Computed values

[r2SCAN+rVV10] glassy Al18.9Si11.3Y7.5O62.3 (remark: a learned potential made the glass): vibrational entropy S_vib at 300 K = 1.83 k_B per atom, vibrational zero-point energy = 89.8 meV/atom
[DFT-r2SCAN] lanthanum iron arsenide (LaFe2As2) (space group I4/mmm): E above hull = 57 meV/atom, cohesive energy = 4.52 eV atom⁻¹, electronic density of states at the Fermi level N(EF) = 0.33 per eV per atom, unenhanced Sommerfeld coefficient γ = 3.90 mJ/(mol K²), theoretical density = 7.03 g/cm^3
[DFT-r2SCAN] Sc2MgGa (space group P4/mmm): E above hull = 52 meV/atom, cohesive energy = 3.51 eV atom⁻¹, electronic density of states at the Fermi level N(EF) = 0.63 per eV per atom, unenhanced Sommerfeld coefficient γ = 5.92 mJ/(mol K²), theoretical density = 3.74 g/cm^3
[DFT-r2SCAN] intermetallic CeNi5In (space group P63/mmc): E above hull = 0.0 meV/atom, cohesive energy = 4.54 eV atom⁻¹, electronic density of states at the Fermi level N(EF) = 0.93 per eV per atom, unenhanced Sommerfeld coefficient γ = 15.40 mJ/(mol K²), theoretical density = 9.12 g/cm^3
[DFT-r2SCAN] CaVTeO6 (space group P-31c): isochoric molar heat capacity at 50 K = 22.5 J/(mol K), isochoric molar heat capacity at 100 K = 63.0 J/(mol K), isochoric molar heat capacity at 200 K = 126.9 J/(mol K), isochoric molar heat capacity at 298 K = 164.7 J/(mol K), isochoric molar heat capacity at 600 K = 206.1 J/(mol K), isochoric molar heat capacity at 1000 K = 217.8 J/(mol K)
[r2SCAN+rVV10] glassy Ti17.1Ta14O69 (remark: a learned potential made the glass): vibrational entropy S_vib at 300 K = 2.24 k_B per atom, vibrational zero-point energy = 73.5 meV/atom
[PBEsol+DMFT] zirconium nickel sulfide (Zr4NiS8) (space group C2/m), (100) surface plane, thickness t = 4.2 Å: coefficient of the T-linear term in the electronic heat capacity = 16.55 mJ/(mol K²)
[r2SCAN+DMFT at 600 K with a fixed double counting] titanium monotelluride (TiTe) (space group Pnma), double counting: fixed, bands: r2scan, kelvin: 600: magnetic-ion share of the DMFT DOS at the gap edge where that share is smaller (0 if gapless or if a wide band sets the gap) = 0.00 %, electronic heat capacity coefficient by DMFT = 5.4 mJ/(mol K²)
[r2SCAN+U] Ca2Co(BO3)2 (space group C2/m): isochoric molar heat capacity at 50 K = 24 J/(mol K), isochoric molar heat capacity at 100 K = 80 J/(mol K), isochoric molar heat capacity at 200 K = 150 J/(mol K), isochoric molar heat capacity at 298 K = 186 J/(mol K), isochoric molar heat capacity at 600 K = 238 J/(mol K), isochoric molar heat capacity at 1000 K = 258 J/(mol K)
[DFT-r2SCAN] intermetallic LaAgAu (space group Pmma): E above hull = 20 meV/atom, cohesive energy = 4.02 eV atom⁻¹, electronic density of states at the Fermi level N(EF) = 0.76 per eV per atom, unenhanced Sommerfeld coefficient γ = 5.37 mJ/(mol K²), theoretical density = 9.99 g/cm^3, spin-orbit-corrected formation energy per atom = -0.630 eV atom⁻¹
[a learned potential, harmonic, at constant volume, without any electrons' part, on a structure that the potential relaxed and DFT didn't] barium titanium palladium arsenide (BaTi2PdAs4) (space group P-1): MLIP harmonic CV(298 K) = 188.8 J/(mol K)
[DFT-r2SCAN] intermetallic Ca2Pt2Ga (space group Immm): E above hull = 25 meV/atom, cohesive energy = 4.70 eV atom⁻¹, electronic density of states at the Fermi level N(EF) = 0.40 per eV per atom, unenhanced Sommerfeld coefficient γ = 4.65 mJ/(mol K²), theoretical density = 8.49 g/cm^3, spin-orbit-corrected formation energy per atom = -1.003 eV atom⁻¹
[DFT-r2SCAN] Ta4AlC2As (space group P-6m2): E above hull = 92 meV/atom, cohesive energy = 7.28 eV atom⁻¹, electronic density of states at the Fermi level N(EF) = 0.32 per eV per atom, unenhanced Sommerfeld coefficient γ = 6.08 mJ/(mol K²), theoretical density = 12.34 g/cm^3, spin-orbit-corrected formation energy per atom = -0.587 eV atom⁻¹
[DFT-r2SCAN] intermetallic W4Mo5 (space group I4/mmm): E above hull = 12 meV/atom, cohesive energy = 6.66 eV atom⁻¹, electronic density of states at the Fermi level N(EF) = 0.45 per eV per atom, unenhanced Sommerfeld coefficient γ = 9.45 mJ/(mol K²), theoretical density = 14.23 g/cm^3, spin-orbit-corrected formation energy per atom = 0.012 eV atom⁻¹
[DFT-r2SCAN] lanthanum iridium indium germanide (La2Ir4InGe3) (space group P-4m2): E above hull = 27 meV/atom, cohesive energy = 5.82 eV atom⁻¹, electronic density of states at the Fermi level N(EF) = 0.61 per eV per atom, unenhanced Sommerfeld coefficient γ = 14.3 mJ/(mol K²), theoretical density = 11.81 g/cm^3, spin-orbit-corrected formation energy per atom = -0.773 eV atom⁻¹
[DFT-r2SCAN] intermetallic MnZn6Ga2 (space group C2/m): E above hull = 58 meV/atom, cohesive energy = 1.98 eV atom⁻¹, electronic density of states at the Fermi level N(EF) = 0.26 per eV per atom, unenhanced Sommerfeld coefficient γ = 5.58 mJ/(mol K²), theoretical density = 7.42 g/cm^3